First-principles data

Hg3ZnS2Te2 (space group P3m1) by r²SCAN => unit cell volume 232.1 Å³, number of formula units Z 1
B2NP (space group R3m, rhombohedral) by HSE => unit cell volume (hexagonal axes, Z = 6) 207.4 Å³
In2ZnTe2 (space group P21/m) by GGA-PBEsol => unit cell volume (10 atoms) 278.5 Å³, volume per atom 27.85 Å³
α-PbO (space group P4/nmm) by DFT-LDA => unit cell volume 75.19 Å³, number of atoms in the cell 4, volume per atom 18.80 Å³
TiCu3Al4 (space group P4/mmm, tetragonal) by HSE => unit cell volume 112.3 Å³, number of formula units Z 1, volume per atom 14.04 Å³
KU2S6 (space group Immm, orthorhombic) by GGA-PBEsol => unit cell volume (18 atoms) 400.0 Å³, volume per atom 22.22 Å³
YAl3N4 (space group C2/m) by MACE-MPA-0 (machine-learned potential) => unit cell volume (16 atoms) 169.0 Å³
Hf5ZrNi3Pt3Ge6 (space group Pmm2, orthorhombic) by r²SCAN => unit cell volume 322.9 Å³, number of atoms in the cell 18, volume per atom 17.94 Å³
Ti3InBi (space group P4/nmm, tetragonal) by r²SCAN+rVV10 => unit cell volume (Z = 2) 206.8 Å³
Co2Pt3Cu (space group P4/mmm, tetragonal) by GGA-PBEsol => unit cell volume (Z = 1) 78.39 Å³
BaCuRuAs2 (space group I-4m2, tetragonal) by r²SCAN => unit cell volume (10 atoms) 213.6 Å³, volume per atom 21.36 Å³
KAu (space group P6_3/mmc, hexagonal) by r²SCAN+rVV10 => unit cell volume 130.5 Å³, number of atoms in the cell 4
SrMg2As2 (space group P-3m1) by PET-OMAD-S (machine-learned potential) => unit cell volume 122.8 Å³, number of formula units Z 1, volume per atom 24.55 Å³
InAlO3 (space group Pna21) by r²SCAN => unit cell volume (Z = 8) 452.8 Å³
CoNiSn (space group P6_3/mmc, hexagonal) by r²SCAN+rVV10 => unit cell volume (Z = 2) 81.48 Å³
TbDyAg2S4 (space group Cmm2, orthorhombic) by r²SCAN => unit cell volume (16 atoms) 350.7 Å³
perite PbBiO2Cl by r²SCAN => unit cell volume (Z = 4) 394.8 Å³
Hf3ZrGeSi (space group C2) by r²SCAN => unit cell volume 228.9 Å³, number of atoms in the cell 12
GaBiO4 (space group Cmmm, orthorhombic) by SCAN => unit cell volume (12 atoms) 142.5 Å³
Ca3Ru (space group R-3m) by r²SCAN => unit cell volume (hexagonal axes) 862.3 Å³, number of formula units Z 6
Ni3In2S2 (space group R-3m, rhombohedral) by r²SCAN => unit cell volume (hexagonal axes, 21 atoms) 337.6 Å³
GaAl2AsP2 (space group P3m1, trigonal) by GGA-PBE => unit cell volume (6 atoms) 130.4 Å³
cubic perovskite SrMnO3 by MACE-MPA-0 (machine-learned potential) (remark: not the ground state) => unit cell volume 58.44 Å³, number of atoms in the cell 5
YbNi4Tl (space group F-43m) by r²SCAN => unit cell volume (24 atoms) 341.5 Å³
Sc4Co7Sb4 (space group P-43m, cubic) by r²SCAN => unit cell volume 232.9 Å³, number of formula units Z 1
FeIr5 (space group Cm, monoclinic) by r²SCAN => unit cell volume 167.6 Å³, number of formula units Z 2, volume per atom 13.97 Å³
MgCdGa4O8 (space group F-43m, cubic) by GGA-PBEsol => unit cell volume (56 atoms) 613.9 Å³
Cs3NaTe4 (space group Immm, orthorhombic) by SevenNet-l3i5 (machine-learned potential) => unit cell volume 815.3 Å³, number of formula units Z 2
HfTi2N2 (space group C2/m, monoclinic) by r²SCAN+SOC => unit cell volume 122.9 Å³, number of formula units Z 2
Cm4SiS3 (space group I4/mmm, tetragonal) by r²SCAN => unit cell volume (16 atoms) 375.0 Å³
Sc2BN3 (space group C2/m, monoclinic) by r²SCAN => unit cell volume (Z = 4) 259.9 Å³
La4AsSe3 (space group Pm-3m, cubic) by r²SCAN+rVV10 => unit cell volume (8 atoms) 227.2 Å³